{"compound": "P4/mbm Hf3Si2(100) with a Ccce AuSn4(001) overlayer", "method": "r²SCAN+rVV10", "separation work [J/m^2]": 2.65, "shortest nearest-neighbour distance across the interface [Å]": 2.49, "ΔΦ (film relative to the substrate) [eV]": 0.90}
{"compound": "monoclinic AuZnCuF6", "space_group": "C2/c, #15", "method": "r2SCAN meta-GGA", "me* at 9° from the ab-plane normal [mₑ]": 4.1, "electron effective mass along the b axis [mₑ]": 9.2, "effective electron mass at 9° to the a direction [mₑ]": 33}
{"compound": "tetragonal Ga2IrRhCa", "space_group": "P4/nmm, #129", "method": "r2SCAN meta-GGA", "N(EF) [per eV per atom]": 0.35}
{"compound": "Y4Sc3", "space_group": "C2/m", "method": "r2SCAN meta-GGA", "per-atom electron population of the occupied Y(4d) states": 2.2, "occupied Y 4d band centre relative to EF [eV]": -0.94, "per-atom electron population of the occupied Sc(3d) states": 1.7, "occupied Sc 3d band centre relative to EF [eV]": -0.79}
{"compound": "tetragonal Co7Hf", "space_group": "P4/mmm, #123", "method": "r2SCAN meta-GGA", "abs(m_spin) on Hf (SOC) [μ_B]": 0.31, "net spin magnetisation including spin-orbit coupling [μB per formula unit]": 10.44}
{"compound": "TiGe2", "space_group": "P6222", "method": "r2SCAN meta-GGA", "combined compliance S11 + S12 (0 K) [1/TPa]": 3.49, "s13(0 K) [1/TPa]": -0.49, "s33(0 K) [1/TPa]": 3.23}
{"compound": "triclinic C8H13CuN5O7", "space_group": "P-1, #2", "method": "HSE06 hybrid DFT", "highest Cu on-site moment magnitude within atom-centered spheres [μ_B]": 0.77}
{"compound": "Ni3VTe2Se2", "space_group": "Cmm2", "method": "r2SCAN meta-GGA", "per-atom electron population of the occupied Te(5p) states": 4.3, "occupied Te 5p band centre relative to EF [eV]": -3.40, "per-atom electron population of the occupied Se(4p) states": 4.5, "occupied Se 4p band centre relative to EF [eV]": -4.04}
{"compound": "monoclinic InCaF5", "space_group": "C2/c, #15", "method": "r2SCAN meta-GGA", "compression modulus [GPa]": 72}
{"compound": "pyrochlore Ti2Bi2O7", "method": "r2SCAN meta-GGA", "net magnetic moment μ [μB/atom]": 0.00}
{"compound": "orthorhombic ordered Sr0.5Ca0.5TiO3", "space_group": "Pmc21, #26", "system": "(210) slab, terminated by O over O and O, from the bulk band edges", "method": "HSE06 hybrid DFT", "VBM depth below vacuum [eV]": 7.51}
{"compound": "amorphous As18In9Ge8Se65", "method": "r²SCAN+rVV10", "remark": "a learned potential made the glass", "mass density [g/cm^3]": 4.623, "tensile modulus [GPa]": 18.731, "average CN": 2.730, "bond length (mean) [Å]": 2.494, "formation energy E_f [eV per atom]": -0.188}
{"compound": "monoclinic Zn3RhSr", "space_group": "C2/m, #12", "method": "r2SCAN meta-GGA", "principal component of the electric field gradient at the strontium site [×10²¹ V/m²]": -7.95, "EFG asymmetry parameter η at the Sr site": 0.55, "absolute value of eQV_zz/h at the strontium nucleus [MHz]": 58.6, "highest pure quadrupole resonance frequency of strontium [MHz]": 9.53, "principal component of the electric field gradient at the rhodium site [×10²¹ V/m²]": 7.07, "EFG asymmetry parameter η at the Rh site": 0.31}
{"compound": "cubic BiAu4In4Sb3", "space_group": "P-43m, #215", "method": "HSE03", "remark": "doubtful", "mean density of states in a window of roughly ±0.4 eV centred on EF [states/eV per atom]": 0.504}
{"compound": "Pnma Sn2S3(001) with a Fm-3m Pt(111) overlayer", "method": "r²SCAN+rVV10", "shortest nearest-neighbour distance across the interface [Å]": 2.23, "interfacial dipole energy [eV]": 1.00}
{"compound": "Pr2Ni2Sn", "space_group": "Immm", "system": "(101) surface, ending in Pr over 2 Ni", "method": "r2SCAN meta-GGA", "workfunction [eV]": 2.39}
{"compound": "rhombohedral BiLi2CsBr6", "space_group": "R-3, #148", "system": "(11-20) slab, 3.5 Å thin film", "method": "DFT (PBEsol)", "surface formation energy [J/m^2]": 0.21}
{"compound": "Zn7Sn3", "space_group": "C2/m", "method": "HSE06 hybrid DFT", "mean density of states in a window of roughly ±0.2 eV centred on EF [states/eV per atom]": 0.299}
{"compound": "tetragonal GaIr2BaAs", "space_group": "I4mm, #107", "method": "HSE06 hybrid DFT", "calculated Eg [eV]": 0.00}
{"compound": "LaAl0.75Sc0.25O3/LaAl0.5Sc0.5O3 heterojunction on a (001) LaAl0.5Sc0.5O3 substrate", "method": "a dielectric-dependent hybrid + spin-orbit coupling", "remark": "this method failed a lab check: barrier for electrons", "conduction band step from the first layer to the second layer [eV]": 0.258}
{"compound": "monoclinic AsOF", "space_group": "P21, #4", "system": "-1% biaxial strain parallel to (010)", "method": "HSE06+D3(BJ)", "calculated Eg [eV]": 4.97}
{"compound": "rhombohedral Ta2Li16ON8", "space_group": "R-3, #148", "system": "at a temperature of 300 K", "method": "r2SCAN meta-GGA", "50% thermal conductivity accumulation frequency at 100 nm grain size [cm-1]": 82, "90% thermal conductivity accumulation frequency at 100 nm grain size [cm-1]": 241}
{"compound": "monoclinic Ti2In2MnS6", "space_group": "C2/m, #12", "method": "r2SCAN meta-GGA", "ρ [g/cm^3]": 4.01}
{"compound": "orthorhombic TiCuNaS3", "space_group": "Pnma, #62", "system": "titanium on the copper site (TiCu)", "method": "r²SCAN with HSE06 band edges", "number of unpaired electrons (q = +1)": 2}
{"compound": "rhombohedral AlGa2Ni4Sc", "space_group": "R-3m, #166", "method": "r2SCAN meta-GGA", "nearest-neighbour Ni–Al distance [Å]": 2.41, "nearest-neighbour Ni–Ga distance [Å]": 2.49, "nearest-neighbour Sc–Ni distance [Å]": 2.59}
{"compound": "cubic AlLiCs2Cl6", "space_group": "Fm-3m, #225", "system": "P = 0.5 GPa", "method": "G0W0+BSE", "binding energy E_bind of the lowest momentum-direct exciton [eV]": 0.834, "refractive index at 589 nm including excitonic effects": 1.771}
{"compound": "P212121 Ag2SiO3(001) with a C2/m TaAs2(10-1) overlayer", "method": "r²SCAN+rVV10", "shortest nearest-neighbour distance across the interface [Å]": 1.98, "interfacial dipole energy [eV]": 0.94}
{"compound": "orthorhombic Zr2BaN3", "space_group": "Immm, #71", "method": "r2SCAN meta-GGA", "λ at the reflectance dip [nm]": 530, "R at the reflectance dip [%]": 17}
{"compound": "orthorhombic NiPS", "space_group": "Pmn21, #31", "method": "HSE06 hybrid DFT", "calculated band gap in one spin channel [eV]": 1.38}
{"compound": "FeCo5Al3Si3", "space_group": "Imm2", "method": "r2SCAN meta-GGA", "remark": "doubtful", "enthalpy of formation [eV per atom]": -0.49}
{"compound": "triclinic Bi16PbBa9O34", "space_group": "P1, #1", "method": "r2SCAN meta-GGA", "rigidity modulus [GPa]": 18, "tensile modulus [GPa]": 46}
{"compound": "trigonal Cu2BaS2", "space_group": "P-3m1, #164", "method": "r2SCAN meta-GGA", "formation energy relative to the convex hull [meV per atom]": 93, "cohesive energy [eV per atom]": 4.18, "ρ [g/cm^3]": 5.43}